r²SCAN+rVV10 run on LiAsTeO6 in P312 finished: total magnetic moment = 0.00 μB/formula unit
PBE run on BaCoF₄ in Cmc2₁, no. 36 (remark: in its own antiferromagnetic order) finished: net magnetic moment = 0.00 μB/formula unit
r²SCAN run on Y₂In₃Pb₃ in Pmmm, no. 47 finished: net magnetic moment = 0.00 μB per formula unit
r²SCAN run on BiGaCr₂S₆ in P2₁/m, no. 11 finished: total magnetic moment = 0.00 μB/formula unit
LAK run on Ba₂SrZn₂P₄ in C2/m, no. 12 finished: magnetic moment = 0.00 μB/formula unit
TM run on VFe2 in I4/mmm (remark: doubtful) finished: total spin moment per formula unit = 3.26 μB
r²SCAN+rVV10 run on MgB₂N₂ in R3̄m, no. 166 finished: net magnetic moment = 0.00 μB per formula unit
r²SCAN run on Ca₇V₃N₉ in P1̄, no. 2 finished: net magnetic moment = 0.00 μB per formula unit
r²SCAN run on TlTiV₄S₈ in C2/m, no. 12 finished: net moment m per formula unit = 0.00 μ_B
vdW-DF-cx run on Rb₂Na₄Ba₆Sr₃Te₁₂ in P3̄m1, no. 164 finished: net moment = 0.00 μB/formula unit
r²SCAN run on Sc₂InGe₂ in P4/mbm, no. 127 finished: magnetic moment = 0.00 μB per formula unit
PBE run on PbS in R3m, no. 160 finished: net moment m per formula unit = 0.00 μ_B
r²SCAN+rVV10 run on LiCoC₄O₄ in P4̄3m, no. 215 finished: total spin moment per formula unit = 0.00 μB
PBEsol+SOC run on Ca₃Mn₂O₇ in I4/mmm, no. 139 (remark: not the ground state) finished: net moment = 6.00 μB/formula unit
vdW-DF run on AlB2-type MnB₂ in P6/mmm, no. 191 finished: total magnetic moment per formula unit = 0.00 μB
r²SCAN run on MgZnS₂ in P3m1, no. 156 finished: net magnetic moment = 0.00 μB/formula unit
r²SCAN+U+rVV10 run on MgCo₄(TeO₃)₄Br₂ in C2/c, no. 15 finished: net magnetic moment = 0.00 μB per formula unit
r²SCAN+U+rVV10 run on K₃Mn₂Br₇ in P6₃, no. 173 (remark: the magnetic order is undecided) finished: total magnetic moment per formula unit = 5.00 μB
PBE+U run on Rb2Ni2Ge2O7 in P-31m finished: net magnetic moment = 0.00 μB per formula unit
SCAN run on Fe₅Co₂Ni₃ in P2/m, no. 10 (remark: another spin order may be lower) finished: magnetic moment = 19.01 μB per formula unit
r²SCAN run on Sr₃Mg in Pm3̄m, no. 221 finished: net moment = 0.00 μB/formula unit
r²SCAN run on Pd₄Co₂Si₃ in Amm2, no. 38 (remark: another spin order may be lower) finished: total spin moment per formula unit = 1.94 μB
r²SCAN+rVV10 run on TlInSb₂O₈ in Imm2, no. 44 finished: net moment per formula unit = 0.00 μB
LDA run on Y2Co5P2 in P4/mmm (remark: another spin order may be lower) finished: net moment = 0.56 μB/formula unit
r²SCANh run on AgZn₇Al₇GeP₈S₈ in R3m, no. 160 finished: magnetic moment per formula unit = 0.00 μB
HSE06 run on CeC₃O₆H₃ in R3m, no. 160 finished: magnetic moment = 1.00 μB per formula unit
r²SCAN run on Ta₅V₁₆S₄₀ in P2/m, no. 10 finished: net moment per formula unit = 19.00 μB
r²SCAN run on MnTi₇O₁₆ in P2₁/m, no. 11 finished: total magnetic moment per formula unit = 0.00 μB
r²SCAN+rVV10 run on NaNO₂ in Imm2, no. 44 finished: magnetic moment = 0.00 μB/formula unit
r²SCAN+rVV10 run on CsPaO₃ in C2/m, no. 12 finished: magnetic moment = 0.00 μB/formula unit
r²SCAN run on Mn₇C₃ in Pnma, no. 62 finished: magnetic moment = 0.00 μB/formula unit
r²SCAN run on TlIn₃Ge₄O₁₄ in R3̄m, no. 166 finished: net magnetic moment = 0.00 μB per formula unit